monoclinic PS5Sc6 (C2/m) | r2SCAN meta-GGA | electrons per atom (filled shells, Sc 3d): 1.9 | band centre from the Fermi level (filled shells, Sc 3d): -3.60 eV | electrons per atom (filled shells, P 3p): 4.0 | band centre from the Fermi level (filled shells, P 3p): -3.87 eV | electrons per atom (filled shells, S 3p): 4.8 | band centre from the Fermi level (filled shells, S 3p): -5.50 eV
Tl2RuCl2F4 (P-1) | r2SCAN meta-GGA | electrons per atom (filled shells, Cl 3p): 5.3 | band centre from the valence band top (filled shells, Cl 3p): -3.04 eV | electrons per atom (filled shells, F 2p): 5.5 | band centre from the valence band top (filled shells, F 2p): -4.78 eV